Tl2SnP2S6 (P-3m1) / HSE06 with spin-orbit coupling where it matters, averaged at 300 K / mean hole mass in HSE06 0.66 mₑ